Computed values

According to r²SCAN+U, PaUO₄ [I4₁/amd, #141] has a magnetisation of 0.42 T.
According to r²SCAN, Fe₅Co₄ [I4/mmm, #139] has a magnetisation of 2.44 T and a spin polarisation at Fermi level of -40 %.
According to r²SCAN+U+rVV10, Rb₄VBr₆ [R3̄c, #167] has a magnetisation of 0.092 T.
According to r²SCAN+U, NaCoMnCl₆ [C2/c, #15] has a magnetisation of 0.22 T.
According to r²SCAN, Rb₂U₃NpO₁₂ [R3̄m, #166] has a magnetisation of 0.034 T and a spin polarisation at Fermi level of 100 %.
According to r²SCAN+rVV10, C₈H₁₆CuN₈Pt [P1̄, #2] has a magnetisation of 0.036 T.
According to r²SCAN+rVV10, AmSe2Br2 [C2/m] has a magnetisation of 0.50 T and a spin polarisation at Fermi level of 88 %.
According to r²SCAN, TlPbCu₂F₈ [I4̄, #82] has a magnetisation of 0.069 T and a spin polarisation at Fermi level of -100 %.
At the r²SCAN+rVV10 level, C₁₂H₂₈N₆NiO₆ [P1̄, #2] shows a magnetisation of 0.057 T.
At the r²SCAN level, ScMgZrZn [P4mm] shows a magnetisation of 0.065 T and a spin polarisation at Fermi level of -11 %.
According to r²SCAN, InPaV₂O₈ [I4̄, #82] has a magnetisation of 0.17 T.
According to r²SCAN+rVV10, BaAuVTe₃ [P2₁/m, #11] has a magnetisation of 0.15 T and a spin polarisation at Fermi level of 83 %.